Computed values

Rb2SbCl5 (space group I4mm) was studied in r²SCAN+rVV10, where its lowest Γ-point optical vibrational wavenumber equals 28 cm^-1, its maximum phonon frequency ω_max at Γ (with NAC) equals 362 cm^-1 and its average frequency of the IR-active modes equals 67 cm^-1.
HgZnSiTe4 (space group I-4) was studied in r²SCAN+rVV10, where its lowest Γ-point optical vibrational wavenumber equals 41 cm^-1 and its maximum phonon frequency ω_max at Γ (with NAC) equals 382 cm^-1.
SnO (space group Pca21) was studied in r²SCAN+rVV10, where its lowest Γ-point optical vibrational wavenumber equals 81 cm^-1 and its maximum phonon frequency ω_max at Γ (with NAC) equals 607 cm^-1.
Within r²SCAN+D4, BiAsTe2S (space group P3m1) is found to have a lowest Γ-point optical vibrational wavenumber of 46 cm^-1, a maximum phonon frequency ω_max at Γ (with NAC) of 243 cm^-1 and an average frequency of the IR-active modes of 62 cm^-1.
BeAlF5 (space group Cmc21) was studied in r²SCAN+rVV10, where its lowest Γ-point optical vibrational wavenumber equals 76 cm^-1 and its maximum phonon frequency ω_max at Γ (with NAC) equals 958 cm^-1.
Within r²SCAN+D4, ThNI (space group P4/nmm) is found to have a lowest Γ-point optical vibrational wavenumber of 59 cm^-1, a maximum phonon frequency ω_max at Γ (with NAC) of 619 cm^-1 and a lowest principal static relative permittivity of 6.55.
IrBrCl2 (space group C2/m) was studied in r²SCAN+rVV10, where its lowest Γ-point optical vibrational wavenumber equals 88 cm^-1 and its maximum phonon frequency ω_max at Γ (with NAC) equals 325 cm^-1.